InLiSe₂ [R3̄m, #166] by DFT (PBEsol) → minimum optical phonon frequency ω_min at the Γ point (imaginary modes negative) 79.87 cm-1
MnRh2Al3 [P4/mmm], -1.5% biaxial strain in the (001) plane by SevenNet-0 (machine-learned potential) → minimum optical phonon frequency ω_min at the Γ point (imaginary modes negative) 101.2 cm-1